CuGaHfPd(110) slab (F-43m, no. 216), 6.6 Å thick film
functional: r2SCAN
work function: 4.28 eV

B<sub>2</sub>Nb<sub>3</sub>(110) slab (P4/mbm, no. 127), Nb termination above 2 Nb
functional: r2SCAN
work function: 4.68 eV
experimental value: B2Nb3 (P4/mbm): work function = 3.37 eV (298 K)

GaMn<sub>3</sub>(100) slab (I4/mmm, no. 139)
functional: r2SCAN
work function: 4.30 eV

FeNiAs (P4/nmm), (001) surface
functional: r2SCAN
work function: 4.69 eV